DFT results

AgSrTe2 in I4/mmm, tetragonal
functional: r²SCAN+rVV10
density of states at the Fermi level: 0.11 per eV per atom

Rh2Zr6N in P2_1/c, monoclinic
functional: DFT-r2SCAN
density of states at the Fermi level: 0.71 per eV per atom

Al4PdNi15 in P4/mmm, tetragonal
functional: DFT-r2SCAN
density of states at the Fermi level: 0.63 per eV per atom

Pd2TbSi in Pnma, orthorhombic
functional: DFT-r2SCAN
density of states at the Fermi level: 0.35 per eV per atom

Hf2Ru3Ga in P4/mmm
functional: DFT-r2SCAN
density of states at the Fermi level: 0.34 per eV per atom

Fe3ScB2 in P6/mmm, hexagonal
functional: DFT-r2SCAN
density of states at the Fermi level: 0.41 per eV per atom

BaPtSn2Ge in I4mm
functional: DFT-r2SCAN
density of states at the Fermi level: 0.29 per eV per atom

Ir4Sc4Y5 in I4/m, tetragonal
functional: DFT-r2SCAN
density of states at the Fermi level: 1.07 per eV per atom

ZnPt6Pd in P4/mmm, tetragonal
functional: DFT-r2SCAN
density of states at the Fermi level: 1.00 per eV per atom

Al2MnTi8 in Immm, orthorhombic
functional: DFT-r2SCAN
density of states at the Fermi level: 0.68 per eV per atom

In4Au2Nd in Pnma, orthorhombic
functional: DFT-r2SCAN
density of states at the Fermi level: 0.27 per eV per atom

Ru3YbB2 in P6/mmm, hexagonal
functional: DFT-r2SCAN
density of states at the Fermi level: 0.98 per eV per atom

PtIrSc2 in Fm-3m, cubic
functional: DFT-r2SCAN
density of states at the Fermi level: 0.50 per eV per atom

Bi12Ni4Ca in Im-3, cubic
functional: r²SCAN+rVV10
density of states at the Fermi level: 0.51 per eV per atom

GaPt4Fe3 in Pmmm, orthorhombic
functional: DFT-r2SCAN
density of states at the Fermi level: 0.46 per eV per atom

Ca7Si3N2 in P2/m, monoclinic
functional: DFT-r2SCAN
density of states at the Fermi level: 0.18 per eV per atom

ZrSc2Y in Amm2, orthorhombic
functional: DFT-r2SCAN
density of states at the Fermi level: 1.36 per eV per atom

Ti2ZnGa3 in Cmmm
functional: DFT-r2SCAN
density of states at the Fermi level: 0.42 per eV per atom

ScZnGa2 in P4/mmm
functional: DFT-r2SCAN
density of states at the Fermi level: 0.27 per eV per atom

Pt3Pd3Mn2 in Pmmm, orthorhombic
functional: DFT-r2SCAN
density of states at the Fermi level: 0.84 per eV per atom

NiCu2BS4 in I-4, tetragonal
functional: DFT-r2SCAN
density of states at the Fermi level: 0.20 per eV per atom

CuRhTa2 in P4mm, tetragonal
functional: DFT-r2SCAN
density of states at the Fermi level: 0.60 per eV per atom

NiCu3S4 in I-42m, tetragonal
functional: DFT-r2SCAN
density of states at the Fermi level: 0.73 per eV per atom

Pt3NaB in P6/mmm, hexagonal
functional: DFT-r2SCAN
density of states at the Fermi level: 0.27 per eV per atom

D019 Ni3Zr in P6_3/mmc, hexagonal
functional: DFT-r2SCAN
density of states at the Fermi level: 0.33 per eV per atom

Ba3SbO6 in P2_1/c, monoclinic
functional: DFT-r2SCAN
density of states at the Fermi level: 0.34 per eV per atom

La5SbSe4 in I4/mmm, tetragonal
functional: r²SCAN+rVV10
density of states at the Fermi level: 0.53 per eV per atom

Ru3MnNb2 in P6_3/mmc, hexagonal
functional: DFT-r2SCAN
density of states at the Fermi level: 1.03 per eV per atom

Ga3Pd12V in P4/mmm, tetragonal
functional: DFT-r2SCAN
density of states at the Fermi level: 0.74 per eV per atom

InSr3Ba4 in P4/mmm, tetragonal
functional: DFT-r2SCAN
density of states at the Fermi level: 0.52 per eV per atom

Pd5Te2 in C2/c, monoclinic
functional: DFT-r2SCAN
density of states at the Fermi level: 0.54 per eV per atom

LaRuP in P213
functional: DFT-r2SCAN
density of states at the Fermi level: 0.39 per eV per atom